DFT results

monoclinic VZn₄MgO₆ [C2/m, No. 12] | r2SCAN+U | volume 9.8 Å³ per atom
Y4Zr3O12 [P-1], Zr vacancy, site 2i at 0.15 0.6 0.33, in the growth that favours it most | r2SCAN with HSE06 band edges | formation energy with Fermi level in mid gap 2.45 eV
BiGaSbO6 [P-31c] | r2SCAN | shear modulus 80.6 GPa | Young's modulus 207 GPa | Poisson ratio 0.28 | density 7.46 g/cm³ | hydrostatic bulk modulus 157 GPa | universal anisotropy index 0.39
Fr2Ag2ZrSe4 [C222] | HSE06 | calculated least direct gap 3.01 eV | calculated band gap with spin-orbit coupling 2.60 eV | calculated least direct gap with spin-orbit coupling 2.98 eV
monoclinic VMn₂Tl₃Te₆ [C2/m, No. 12] | r2SCAN+rVV10 | plasma frequency 2.30 eV | rms Fermi velocity 3.85 ×10⁵ m/s | resistivity times mean free path 40.2 ×10⁻¹⁶ Ω m² | lowest plasma frequency 2.14 eV | highest plasma frequency 2.53 eV | resistivity times mean free path along best axis 34.0 ×10⁻¹⁶ Ω m²
trigonal Ga₂Pd₂YSr [P-3m1, No. 164] | r2SCAN | reflectance (450 nm) 43 % | reflectance (550 nm) 60 % | reflectance (633 nm) 67 % | reflectance (650 nm) 69 %
monoclinic CsSmC₂O₆ [C2/c, No. 15], Mg replacing Sm, optimal growth conditions for forming the defect | r2SCAN with HSE06 band edges (remark: further charges may be stable) | formation energy with Fermi level at valence band top (charge 0) 1.26 eV | formation energy with Fermi level at valence band top (charge -1) 3.24 eV
monoclinic Ca₆Se₃S₂ [C2/m, No. 12] | SCAN0 | calculated band gap 1.68 eV